Computed values

formula  space group  system  method  remark  result
orthorhombic MnNi5  #65  under +3.38% shear between [100] and [010]  PBEsol  -  wavenumber of the lowest-lying optical phonon at the Brillouin zone centre (negative if imaginary) 191.0 cm-1
tetragonal RbKMgH4  #107  under 5 GPa pressure  PBEsol+D4  -  wavenumber of the lowest-lying optical phonon at the Brillouin zone centre (negative if imaginary) 109.9 cm-1; average high-frequency dielectric constant 3.522; directionally averaged long-wavelength refractive index 1.877; birefringence Δn (n_e − n_o) -0.028
monoclinic CdPb2HgS3Se  #6  -  MACE-MPA-0 (machine-learned potential)  -  wavenumber of the lowest-lying optical phonon at the Brillouin zone centre (negative if imaginary) 14.54 cm-1
InB3P2As2  P3m1  -  HSE06  -  wavenumber of the lowest-lying optical phonon at the Brillouin zone centre (negative if imaginary) 33.79 cm-1
tetragonal ordered Sn0.5Ge1.5C3  #119  -  PET-OMAD-S (machine-learned potential)  -  wavenumber of the lowest-lying optical phonon at the Brillouin zone centre (negative if imaginary) 90.81 cm-1
rhombohedral Ge5SSe3Te  #160  -  PBEsol  doubtful: it relaxed to a cell whose proportions differ from the given one's by over 8%  wavenumber of the lowest-lying optical phonon at the Brillouin zone centre (negative if imaginary) 44.01 cm-1
trigonal Hf2SnSe6  #164  -  r2SCAN+D3(BJ)  -  wavenumber of the lowest-lying optical phonon at the Brillouin zone centre (negative if imaginary) 17.17 cm-1
YRhF6  R-3  -  PBEsol  doubtful  wavenumber of the lowest-lying optical phonon at the Brillouin zone centre (negative if imaginary) 87.48 cm-1
cubic CaLiScIn  #216  at the lattice parameters of CaMgScIn  PBEsol  -  wavenumber of the lowest-lying optical phonon at the Brillouin zone centre (negative if imaginary) 125.0 cm-1
tetragonal YCuOS  #129  under 5 GPa pressure  r2SCAN  -  wavenumber of the lowest-lying optical phonon at the Brillouin zone centre (negative if imaginary) 68.69 cm-1; average high-frequency dielectric constant 6.531; directionally averaged long-wavelength refractive index 2.556; birefringence Δn (n_e − n_o) -0.202
rhombohedral GeIrF6  #148  -  PBEsol  -  wavenumber of the lowest-lying optical phonon at the Brillouin zone centre (negative if imaginary) 112.6 cm-1
tetragonal Ba5Au2O8  #139  -  MACE-MPA-0 (machine-learned potential)  -  wavenumber of the lowest-lying optical phonon at the Brillouin zone centre (negative if imaginary) 39.30 cm-1
orthorhombic WAg3  #47  -  r2SCAN  -  wavenumber of the lowest-lying optical phonon at the Brillouin zone centre (negative if imaginary) 49.29 cm-1
orthorhombic Sn3Si6C  #44  -  r2SCAN  -  wavenumber of the lowest-lying optical phonon at the Brillouin zone centre (negative if imaginary) 58.63 cm-1
In3AlSbN3  Pmm2  -  PET-OMAD-S (machine-learned potential)  -  wavenumber of the lowest-lying optical phonon at the Brillouin zone centre (negative if imaginary) 72.54 cm-1
double perovskite Sr2AlTaO6  Fm-3m  -  GAM  -  wavenumber of the lowest-lying optical phonon at the Brillouin zone centre (negative if imaginary) 37.35 cm-1
AuIrSe2  R-3m  -  PET-OMat-S (machine-learned potential)  -  wavenumber of the lowest-lying optical phonon at the Brillouin zone centre (negative if imaginary) 63.58 cm-1
Hg3SSe2  P3m1  at 8 GPa  Stillinger-Weber (force field)  -  wavenumber of the lowest-lying optical phonon at the Brillouin zone centre (negative if imaginary) 22.61 cm-1
hexagonal dinickel germanide  #194  (11-20)-plane biaxial strain: -0.5%  PBEsol  -  wavenumber of the lowest-lying optical phonon at the Brillouin zone centre (negative if imaginary) 93.48 cm-1
trigonal Ga3AlP2Sb2  #156  ε = +2% along [11-20], all other strain components zero  PBEsol  -  wavenumber of the lowest-lying optical phonon at the Brillouin zone centre (negative if imaginary) 39.53 cm-1
monoclinic HfSn2S4Se2  #8  (001)-plane biaxial strain: +2.4%  PET-OMAD-S+D3(BJ) (machine-learned potential)  -  wavenumber of the lowest-lying optical phonon at the Brillouin zone centre (negative if imaginary) 49.26 cm-1
tetragonal gallium vanadate  #82  -  r2SCAN  -  wavenumber of the lowest-lying optical phonon at the Brillouin zone centre (negative if imaginary) 83.04 cm-1
tetragonal TaCu  #129  -  HSE06  -  wavenumber of the lowest-lying optical phonon at the Brillouin zone centre (negative if imaginary) 106.0 cm-1
tetragonal W5Mo  #123  -  PBEsol  -  wavenumber of the lowest-lying optical phonon at the Brillouin zone centre (negative if imaginary) 94.30 cm-1
hexagonal Zr4GaGeC2  #187  -  PBEsol  -  wavenumber of the lowest-lying optical phonon at the Brillouin zone centre (negative if imaginary) 72.70 cm-1; 300 K lattice-scattering resistivity in the basal plane 21.43 micro-ohm cm; c-axis ρ_e-ph at 300 K 40.33 micro-ohm cm; electron-phonon mass enhancement parameter λ 0.339; electron mean free path at 300 K 8.402 nm
tetragonal Mg2HfZr7Zn2  #107  +2% strain applied along the [001] axis  MACE-MPA-0 (machine-learned potential)  -  wavenumber of the lowest-lying optical phonon at the Brillouin zone centre (negative if imaginary) 65.08 cm-1
NbCrW4CN5  Pm  -  MACE-MPA-0 (machine-learned potential)  -  wavenumber of the lowest-lying optical phonon at the Brillouin zone centre (negative if imaginary) 91.47 cm-1
BaSi2  P4332  +2.4% biaxial strain in the (001) plane  SOGGA  -  wavenumber of the lowest-lying optical phonon at the Brillouin zone centre (negative if imaginary) 54.16 cm-1
cuprite cuprous oxide  -  -  PBEsol  -  wavenumber of the lowest-lying optical phonon at the Brillouin zone centre (negative if imaginary) 67.87 cm-1
AgTlI2  I4/mcm  at 3 GPa  PBEsol  -  wavenumber of the lowest-lying optical phonon at the Brillouin zone centre (negative if imaginary) 24.55 cm-1
orthorhombic Cs3TaS2Po2  #42  -  r2SCAN  -  wavenumber of the lowest-lying optical phonon at the Brillouin zone centre (negative if imaginary) 28.39 cm-1
orthorhombic Ag2GeSiSe4  #42  -  r2SCAN  -  wavenumber of the lowest-lying optical phonon at the Brillouin zone centre (negative if imaginary) 33.76 cm-1